- a-Hf0.8Pr0.2O1.63N0.18 gate dielectric on AlGaAs2: dielectric-dependent PBE0 (remark: a learned potential made the glass; this method failed its lab check; 4f levels left out) computed band-gap energy of the gate insulator 5.193 eV
- a-Hf0.6Sc0.4O1.8 gate dielectric on InP: dielectric-dependent PBE0 (remark: a learned potential made the glass; this method failed its lab check) computed band-gap energy of the gate insulator 6.074 eV
- a-Hf0.8Sr0.2O1.31N0.33 gate dielectric on 4H-SiC: dielectric-dependent PBE0 (remark: a learned potential made the glass) computed band-gap energy of the gate insulator 4.683 eV
- amorphous Hf0.6Zn0.4O0.97N0.42 on Si: dielectric-dependent PBE0 (remark: a learned potential made the glass; this method failed its lab check) computed band-gap energy of the gate insulator 3.861 eV
- a-La0.7Sr0.3O1.35 gate dielectric on GaN: dielectric-dependent PBE0 (remark: a learned potential made the glass) computed band-gap energy of the gate insulator 4.76 eV
- a-Al0.5Ge0.5O1.27N0.32 gate dielectric on GaN: dielectric-dependent PBE0 (remark: a learned potential made the glass) computed band-gap energy of the gate insulator 5.497 eV
- a-Al0.6Si0.4O1.7 gate dielectric on GaAs: dielectric-dependent PBE0 (remark: a learned potential made the glass; this method failed its lab check) computed band-gap energy of the gate insulator 8.140 eV
- a-Sm0.9Ga0.1O1.5 gate dielectric on GaN: dielectric-dependent PBE0 (remark: a learned potential made the glass; 4f levels left out) computed band-gap energy of the gate insulator 5.302 eV